Simulation summary

With HSE, we obtain for In on Si's site in amorphous HfSiO4 (remark: this method missed its lab check; a learned potential made the glass) a standard deviation over sites of the vertical charge transition level above the VBM, charge 0 to -1 of 0.23 eV, a standard deviation over sites of the vertical charge transition level above the VBM, charge -2 to -1 of 0.76 eV and a standard deviation over sites of the vertical charge transition level above the VBM, charge -3 to -2 of 0.53 eV. Calculations on a Ni interstitial in a-Si2N2O with HSE (remark: this method missed its lab check in oxides; a learned potential made the glass; only 2 of 6 sites gave a value) yield a standard deviation over sites of the vertical charge transition level above the VBM, charge +1 to 0 of 0.67 eV. Calculations on a Ni-on-Si substitution in a-La2Si2O7 with HSE (remark: this method missed its lab check; a learned potential made the glass) yield a standard deviation over sites of the vertical charge transition level above the VBM, charge -1 to 0 of 0.23 eV, a standard deviation over sites of the vertical charge transition level above the VBM, charge -1 to -2 of 0.36 eV, a standard deviation over sites of the vertical charge transition level above the VBM, charge -2 to -1 of 0.41 eV and a standard deviation over sites of the vertical charge transition level above the VBM, charge -3 to -2 of 0.24 eV. With HSE, we obtain for a S-on-Zr substitution in a-ZrO2 (remark: this method missed its lab check; a learned potential made the glass; only 3 of 6 sites gave a value) a standard deviation over sites of the vertical charge transition level above the VBM, charge 0 to +1 of 0.11 eV. Calculations on a vacant O site in a-WO3 with HSE (remark: this method missed its lab check; a learned potential made the glass; only 2 of 6 sites gave a value) yield a standard deviation over sites of the vertical charge transition level above the VBM, charge 0 to +1 of 0.31 eV.